{"compound": "PbB5O7F3", "space_group": "#36", "method": "r2SCAN", "formation energy [eV per atom]": -2.63}
{"compound": "LaPmO2Br2", "space_group": "#99", "method": "r2SCAN+rVV10", "formation energy [eV per atom]": -3.28}
{"compound": "Y2PO", "space_group": "#59", "method": "r2SCAN", "formation energy [eV per atom]": -2.50}
{"compound": "WMo", "space_group": "#2", "method": "r2SCAN", "formation energy [eV per atom]": 0.00}
{"compound": "Pd25Ge9", "space_group": "P-3", "method": "r2SCAN", "formation energy [eV per atom]": -0.45}
{"compound": "Cd3LaZr2", "space_group": "#123", "method": "BEEF-vdW", "formation energy [eV per atom]": -0.11}
{"compound": "CaSnCl4", "space_group": "#12", "method": "rVV10", "formation energy [eV per atom]": -1.91}
{"compound": "Ag7Cd", "space_group": "#69", "method": "PET-OMAD-S (machine-learned potential)", "formation energy [eV per atom]": -0.03}
{"compound": "Na2TbScSe4", "space_group": "P2/m", "method": "r2SCAN", "formation energy [eV per atom]": -1.91}
{"compound": "Hf2IrB2", "space_group": "P4/mbm", "method": "r2SCAN", "formation energy [eV per atom]": -0.99}
{"compound": "indium phosphide", "method": "revTPSS", "formation energy [eV per atom]": -0.17, "observed": "formation enthalpy = -88.7 kJ/mol (298 K)"}
{"compound": "CrMnSi4", "space_group": "P6222", "method": "r2SCAN", "formation energy [eV per atom]": -0.16}